First-principles data

[HSE06] Na-ordered P2-Co2NaO4: sizes of the largest moments within atomic spheres (Co) = 1.04 μB; vs lab value: Na0.5CoO2 (alloy, Pmmn): ordered moment 0.34 μB (for Co, Co1 site (larger moment), low temperature, neutron diffraction)
[HSE06] PtZnSr2O6 [R-3, #148]: sizes of the largest moments within atomic spheres (Pt) = 0.67 μB, sizes of the largest moments within atomic spheres (O) = 0.17 μB